NaCa2AsO (space group P4/mmm, tetragonal) by WC -> unit cell volume 96.25 Å³, number of formula units Z 1, volume per atom 19.25 Å³
Ga2SeS (space group R3m, rhombohedral) by HSE06+D3(BJ) -> unit cell volume (hexagonal axes) 532.3 Å³, number of formula units Z 6
Li2TlAlO4 (space group I-42m) by r2SCAN -> unit cell volume 183.8 Å³, number of atoms in the cell 16, volume per atom 11.49 Å³
LaW2Si2C (space group P4/mmm, tetragonal) by MACE-MPA-0 (machine-learned potential) -> unit cell volume 98.91 Å³, number of formula units Z 1